- GeS2 (germanium disulfide) (space group Pmc21): r²SCAN+rVV10 net magnetic moment μ 0.00 μB/atom